Computed values

crystal  symmetry  method  result
Ag2 Ge1 S4 Sr1  I222  HSE  unit cell volume (Z = 2) 365.7 Å³
TiAl  Cmcm  MACE-MPA-0 (machine-learned potential)  unit cell volume (Z = 4) 129.3 Å³
InGa3P4  Pm  PBE0  unit cell volume 172.8 Å³; number of formula units Z 1
SiH3Br  Cmc21  r2SCAN+D3(BJ)  unit cell volume (20 atoms) 344.4 Å³; volume per atom 17.22 Å³
CaYGaSe4  Pnma  r2SCAN+rVV10  unit cell volume (28 atoms) 784.3 Å³
Ca3AlN3  P4/mmm  HSE  unit cell volume (7 atoms) 114.1 Å³; volume per atom 16.31 Å³
Ag5 Cr3 O12  P-3m1  r²SCAN  unit cell volume 528.0 Å³; number of atoms in the cell 40; volume per atom 13.20 Å³
ZrTaC2  Fd-3m  MACE-MPA-0 (machine-learned potential)  unit cell volume (Z = 16) 768.9 Å³
Ga1 Ir1 Li2  F-43m  PET-OMAD-S (machine-learned potential)  unit cell volume (16 atoms) 207.1 Å³
Bi3 In2 Sb1  P-6m2  PET-MAD-S 1.6 (machine-learned potential)  unit cell volume (6 atoms) 181.1 Å³
Hf1 S4 Zr1  C2/m  PBE+D3(BJ)  unit cell volume 260.8 Å³; number of formula units Z 2
half-Heusler ScPtSb  -  MACE-MPA-0 (machine-learned potential)  unit cell volume 259.2 Å³; number of atoms in the cell 12; volume per atom 21.60 Å³